First-principles data

| crystal | space group | case | functional | cubic anharmonicity of the forces at classical thermal amplitudes as a percentage of the harmonic term | percentage of the inverse lifetime of heat-carrying phonons due to four-phonon collisions | percentage of κ_lat carried by phonon coherences |
|---|---|---|---|---|---|---|
| monoclinic PtIn | No. 12 | at 300 kelvin | r2SCAN | 22 | 9 | 13 |